Computed values

Q: What does r2SCAN give for Sr₃ZnON₂ (space group P4/mmm)?
A: The volume of the conventional unit cell is 128.8 Å³ and the number of formula units Z is 1.

Task: estimate the HSE06 result for Nb2Ni (space group I4/mcm).
Answer: unit cell volume (12 atoms) 185.0 Å³